Task: estimate the GGA-PBEsol result for Cr2Si2Sm (I4/mmm, tetragonal).
Answer: cell volume V 156.7 Å³ and number of atoms in the cell 10

Task: estimate the r2SCAN+rVV10 result for Al2Ni (P-3m1, trigonal).
Answer: cell volume V (Z = 1) 40.12 Å³

Task: estimate the TPSS result for C (Ia-3, cubic).
Answer: cell volume V (16 atoms) 89.52 Å³ and volume per atom 5.595 Å³

Task: estimate the r2SCAN meta-GGA result for Pd12Si6Sr (R-3m, rhombohedral).
Answer: cell volume V (hexagonal axes, 57 atoms) 919.4 Å³

Task: estimate the r2SCAN meta-GGA result for BaH7Rh2 (Cmmm, orthorhombic).
Answer: cell volume V (20 atoms) 187.6 Å³ and volume per atom 9.380 Å³

Task: estimate the HSE06 hybrid DFT result for Tl2WO4 (P-3m1).
Answer: cell volume V (14 atoms) 296.1 Å³

Task: estimate the DFT-LDA result for CaIn (Pm-3m).
Answer: cell volume V 52.79 Å³, number of formula units Z 1 and volume per atom 26.40 Å³

Task: estimate the r2SCAN+D4 result for zinc-blende BeO.
Answer: cell volume V (Z = 4) 54.49 Å³

Task: estimate the r2SCAN meta-GGA result for Co2NiTa (R-3m, rhombohedral).
Answer: cell volume V (hexagonal axes) 426.2 Å³ and number of formula units Z 9

Task: estimate the HSE06+D3 result for 1T-HfTe2 (P-3m1).
Answer: cell volume V (Z = 1) 84.48 Å³

Task: estimate the r2SCAN meta-GGA result for ZnInAlO4 (Imma).
Answer: cell volume V (Z = 4) 309.7 Å³ and volume per atom 11.06 Å³

Task: estimate the vdW-DF-cx result for monazite LaO4P.
Answer: cell volume V (Z = 4) 304.6 Å³ and volume per atom 12.69 Å³